Q: What does r2SCAN give for Ba2CeSnO6 [Fm-3m, cubic]?
A: The CB1–CB2 separation is 0.30 eV, the effective mass of holes is 2.8 m_0, the valence-band density-of-states effective mass is 11 m_0, the N_V (300 K) is 8.9e+20 cm⁻³ and the E(VB) − E(VB−1) is 0.00 eV.